{"compound": "Cs3MgMn2Cl9", "space_group": "R3m", "method": "r2SCAN+U+rVV10", "principal component of the electric field gradient at the magnesium site [×10²¹ V/m²]": -0.031, "(Vxx − Vyy)/Vzz at the Mg site": 0.03, "unsigned quadrupole coupling constant (QCC) of Mg [MHz]": 0.149, "highest pure quadrupole resonance frequency of magnesium [MHz]": 0.045}
{"compound": "Nb5C2", "space_group": "C2/c", "system": "(31-1) surface", "method": "r²SCAN", "surface energy σ [J/m2]": 2.7}
{"compound": "GaAlS3", "space_group": "Cc", "method": "r²SCAN", "rigidity modulus [GPa]": 27, "elastic modulus (E) [GPa]": 65}
{"compound": "SrY2Si3O10", "space_group": "P-1", "system": "Y antisite on the Sr site (YSr)", "method": "DD-RSH-CAM", "(2-/3-) defect level above the top of the valence band [eV]": 8.50, "(2-/3-) defect level below the bottom of the conduction band [eV]": 0.36}
{"compound": "Y2WRu5B2", "space_group": "P4/mbm", "method": "r²SCAN", "average Y Bader charge [e]": 1.62, "average W Bader charge [e]": 0.62, "average Ru Bader charge [e]": -0.61, "average B Bader charge [e]": -0.40}
{"compound": "NbNi4Ga", "space_group": "C2/m", "system": "+2% isotropic strain within the (010) plane", "method": "r²SCAN", "wavenumber of the lowest-lying optical phonon at the Brillouin zone centre (negative if imaginary) [cm⁻¹]": 105.3}
{"compound": "ScN(100)/Sc2Si2O7(010) junction", "method": "r2SCAN+rVV10", "work of separation (WoS) [J/m2]": 1.52, "closest atomic contact across the interface [Å]": 2.13, "interfacial dipole shift [eV]": 0.226}
{"compound": "TlGe3SbTe5", "space_group": "R3m", "system": "temperature: 300", "method": "HSE06", "largest principal value of the lattice thermal conductivity tensor at room temperature (HSE06, phonon BTE) [W/mK]": 0.92, "mean lattice contribution to the thermal conductivity at room temperature with all elements monoisotopic (Boltzmann equation, HSE06) [W/mK]": 0.74, "HSE06-BTE ratio of four-phonon to total scattering for heat-conducting modes at room temperature [%]": 16.2, "HSE06 BTE mean free path Λ50 at 50% thermal conductivity accumulation at room temperature [nm]": 3.4, "300 K lattice thermal conductivity (LTC) along a from the Peierls–Boltzmann equation using HSE06 [W/mK]": 0.92, "HSE06 phonon thermal conductivity in the b direction at room temperature from Boltzmann transport theory [W/mK]": 0.92}